Computed values

a-B12.8Ge12.1Si10.6O64.5 was studied in r2SCAN+rVV10 (remark: a learned potential made the glass), where its mean Z*_B equals 2.23 e, its mean Z*_Ge equals 3.22 e, its mean Z*_O equals -1.59 e and its mean Z*_Si equals 3.29 e.

rhombohedral AgBa2IO2 (R-3m) was studied in PBEsol+U, where its calculated lowest direct bandgap equals 2.696 eV.

Within DFT-r2SCAN, tetragonal BCoNTh (P4/nmm) (NM calculation) is found to have a mass density of 10.60 g/cm^3, an energy of cohesion of 6.48 eV atom⁻¹ and an electronic DOS g(EF) of 0.356 per eV per atom.

monoclinic BrI2Lu (P2_1/m) ((010)-plane biaxial strain: +0.75%) was studied in r2SCAN+D3(BJ), where its longest I–neighbour distance in the first coordination sphere equals 3.027 Å and its relative change in the (010) interplanar spacing equals -0.143 %.

Within r2SCAN with spin–orbit coupling, 3R-molybdenum diselenide (remark: The undoped crystal's own electrons and holes change the coefficient by 10 μV/K or more up to 10¹⁸ per cm³ at 900 K, and the second set's often at heavier doping and lower temperature too. Those values hang on the gap, and on giving electrons and holes the same relaxation time. r2SCAN usually makes a gap too narrow. HSE06 gives these bands a gap of 1.37 eV) is found to have an undoped Seebeck coefficient at 600 K of -162 μV K⁻¹ and an undoped Seebeck coefficient at 900 K of -84 μV K⁻¹.

Within DFT-r2SCAN, monoclinic Ca2F2O2 (C2/m) is found to have an E above hull of 27 meV/atom, an energy of cohesion of 5.11 eV atom⁻¹ and a mass density of 3.23 g/cm^3.

Within r2SCAN+rVV10, Fm-3m Al(110) on Fm-3m Li3Sb(111), fit 2 is found to have a minimum atom–atom distance between film and substrate of 2.64 Å and a dipole potential step across the interface of 1.38 eV.

Mg2Ga3 (P4/mbm) was studied in DFT-r2SCAN, where its optical reflectivity R at 450 nm equals 80 %, its optical reflectivity R at 550 nm equals 77 %, its optical reflectivity R at 633 nm equals 63 % and its optical reflectivity R at 650 nm equals 60 %.

HfPo (P63/mmc) was studied in DFT-r2SCAN, where its shear modulus G equals 54.4 GPa, its elastic modulus equals 136 GPa, its Poisson ratio (ν) equals 0.25, its mass density equals 12.7 g/cm^3, its bulk modulus B equals 90.2 GPa and its universal anisotropy index A^U equals 0.94.

Within the RPA on formation and cohesion (on r2SCAN's orbitals), Heusler Co2FeSn (Fm-3m) is found to have a RPA atomization energy per atom of 4.06 eV atom⁻¹.

tetragonal I2LaO2Pu (P4mm) was studied in r2SCAN+rVV10, where its E above hull equals 7 meV/atom, its energy of cohesion equals 5.66 eV atom⁻¹, its mass density equals 7.24 g/cm^3 and its heat of formation with spin-orbit effects included equals -2.885 eV atom⁻¹.

Within r2SCAN with spin–orbit coupling, n-type conduction in h-tungsten(VI) oxide (P6_3/mcm) is found to have a maximum power factor per unit relaxation time (PF/τ) for Seebeck magnitudes ≥ 100 μV/K at 300 K of 4.4 ×10¹⁰ W/(m K² s).

cubic Au7Cr (Fm-3m) was studied in DFT-r2SCAN, where its Cr spin moment magnitude (with SOC) equals 3.84 μ_B and its total spin moment (SOC included) equals 4.04 μB per formula unit.

A (1 0 0)-oriented surface of tetragonal CaLaMgZn (P4mm) (terminated by half a layer of MgZn, with CaLa beneath) was studied in DFT-r2SCAN, where its work function equals 3.25 eV.

Within DFT (LDA), tetragonal S2SeTeZn4 (I-4) (remark: without LO-TO splitting) is found to have a highest optical phonon frequency at Γ of 321 cm⁻¹.

Within DFT-r2SCAN, K6Fe2O5 (Cm) is found to have a critical temperature for antiferromagnetic order of 48 K, a mean-field ordering temperature of 379 K, a Weiss temperature θW of -372 K, a magnon energy bandwidth of 29 meV, a max. magnon speed of 12 km/s and a lowest magnon velocity of 3.6 km/s.

Within DFT-r2SCAN, Y2SnSe (I41/amd) is found to have a net magnetic moment μ of 0.00 μB/atom.

Within r2SCAN with HSE06 band edges, Y incorporated on the Ba sublattice (YBa) in scheelite-type barium molybdate (remark: further charges may be stable) is found to have a (1+/0) thermodynamic transition level above the valence band edge of 4.29 eV and a (1+/0) thermodynamic transition level below the conduction band edge of 1.29 eV.

Within AM05, L12-ordered CoPt3 is found to have an average DOS within approximately ±0.2 eV of the Fermi level of 1.363 states/eV per atom, a Fermi-surface average of vF of 3.390 10⁵ m/s, a spin polarization near EF of -40.17 % and a max. atomic spin moment ms of 1.894 μ_B. Measurements on it find an ordered moment of 1.64 μB (L1_2 ordered, for Co, bulk, chemically ordered, polarized neutron scattering).

tetragonal AgHgLa4Ni8Sb6 (I-42m) was studied in WC, where its average DOS within approximately ±0.4 eV of the Fermi level equals 0.592 states/eV per atom.

La2AuGaSe5 (Cmc21) was studied in r2SCAN+rVV10, where its atomic volume equals 25.1 Å³ per atom.

rhombohedral S2Se2TeZn5 (R3m) ((10-10)-plane biaxial strain: +3%) was studied in DFT-r2SCAN, where its c equals 50.47 Å, its mass density equals 4.802 g/cm^3, its ⟨dNN⟩ equals 2.424 Å, its shortest bond length from Zn to its first coordination sphere equals 2.359 Å, its longest Zn–neighbour distance in the first coordination sphere equals 2.694 Å and its relative change in the (10-10) interplanar spacing equals -2.185 %.

Within DFT-PBEsol, a 2D slab of NpO5Se (remark: doubtful) is found to have a max. atomic spin moment ms of 0.767 μ_B.

a-Al27.5Y10.9Sr2O59.6 was studied in r2SCAN+rVV10 (remark: a learned potential made the glass), where its ρ equals 3.871 g/cm^3, its Young's modulus E equals 125.832 GPa, its cation coordination number (mean) equals 5.138, its average distance between bonded atoms equals 2.028 Å and its ΔE_form equals -3.413 eV atom⁻¹.